| compound | symmetry | theory | remark | result |
|---|---|---|---|---|
| RuUGe | P-62m, no. 189 | DFT (r2SCAN) | - | total magnetic moment 0.00 μB per formula unit |
| GeSi2O6 | C2 | DFT (PBE) | - | magnetic moment 0.00 μB per formula unit |
| Ga6Gd | P4/nbm, no. 125 | DFT (r2SCAN) | - | net magnetic moment 0.00 μB/formula unit |
| VNb3Te8 | P-6m2, no. 187 | r²SCAN+rVV10 | - | magnetic moment 3.60 μB per formula unit |
| V8O | P42/mnm, no. 136 | DFT (r2SCAN) | - | net moment 0.00 μB/formula unit |
| Re2BiO6 | C2/c, no. 15 | DFT (r2SCAN) | - | net moment 0.00 μB/formula unit |
| CrEuO2 | P4/mmm, no. 123 | DFT (r2SCAN) | - | magnetic moment per formula unit 0.00 μB |
| ScTeCl | C2/m, no. 12 | r²SCAN+rVV10 | - | total magnetic moment 0.00 μB per formula unit |
| SnGaNaP2 | R3m, no. 160 | hybrid DFT (HSE06) | - | total spin moment per formula unit 0.00 μB |
| Co2Sr2As2N | C2/m, no. 12 | DFT (r2SCAN) | - | net magnetic moment per f.u. 0.00 μ_B |
| Mo7Si16AsO48 | P2, no. 3 | r²SCAN+U | the magnetic order is undecided | net moment per formula unit 3.00 μB |
| PbIn8O8 | Fm-3m | DFT (r2SCAN) | - | magnetic moment per formula unit 0.00 μB |
| orthorhombic TiY2O5 | - | DFT (r2SCAN) | - | total spin moment 0.00 μB per formula unit |
| RhPrSi | P4/nmm, no. 129 | hybrid DFT (HSE06) | other calculations of this phase find no net moment | magnetic moment per formula unit 2.27 μB |
| FeCo3Pd2 | P3m1 | hybrid DFT (HSE06) | another spin order may be lower | magnetic moment 10.10 μB/formula unit |
| LiH2PO4 | C2, no. 5 | r²SCAN+rVV10 | - | total magnetic moment per formula unit 0.00 μB |
| HfFeIr2CoNiGa2 | I212121 | DFT (r2SCAN) | another spin order may be lower | net moment 4.11 μB/formula unit |
| Al2CuRh4Cr | P4/mmm, no. 123 | DFT (r2SCAN) | other calculations of this phase find no net moment | magnetic moment 2.30 μB/formula unit |
| RuMgBi2O6 | P21/c, no. 14 | DFT (r2SCAN) | - | net magnetic moment 0.00 μB per formula unit |
| Ba3W6P7 | Amm2 | DFT (r2SCAN) | - | net moment per formula unit 0.00 μB |
| Fe2Pb3Ge4O14 | P321, no. 150 | PBE+U | - | magnetic moment 0.00 μB/formula unit |
| NiTeO4 | I41md, no. 109 | r²SCAN+U | - | magnetic moment 0.00 μB per formula unit |
| AlFe7 | Fm-3m, no. 225 | DFT (PBEsol) | - | total spin moment per formula unit 14.60 μB |
| pyrochlore Sn2Lu2O7 | - | hybrid DFT (HSE06) | - | net magnetic moment 0.00 μB/formula unit |
| YInMn2O7 | Imma | BLYP | another spin order may be lower | magnetic moment per formula unit 6.00 μB |
| HfNBr | P4/nmm, no. 129 | r²SCAN+D4 | - | total magnetic moment 0.00 μB per formula unit |
| Sn3SrSe4 | R-3m, no. 166 | r²SCAN+rVV10 | - | magnetic moment 0.00 μB per formula unit |
| Zn4N2ICl | Pmn21 | r²SCAN+rVV10 | - | magnetic moment 0.00 μB per formula unit |
| C16H28CoN10O10 | P-1, no. 2 | r²SCAN+rVV10 | - | magnetic moment 3.00 μB/formula unit |
| FeSO4 | Pnma, no. 62 | DFT (r2SCAN) | in its own antiferromagnetic order | magnetic moment 0.00 μB/formula unit |
| Ni5Pr | P6/mmm, no. 191 | LAK | 4f moments left out | total magnetic moment 2.26 μB per formula unit |
| HfSbTe | Immm, no. 71 | hybrid DFT (HSE06) | - | net magnetic moment 0.00 μB per formula unit |